Ca2La4Sb3O2 (I4/mmm, tetragonal); r2SCAN+rVV10; number of electrons in occupied 5d states per La atom 2.0; DOS-weighted average of E − EF over occupied La 5d states -2.77 eV; number of electrons in occupied 4f states per La atom 0.2; DOS-weighted average of E − EF over occupied La 4f states -2.76 eV; number of electrons in occupied 5s states per Sb atom 1.6; DOS-weighted average of E − EF over occupied Sb 5s states -9.35 eV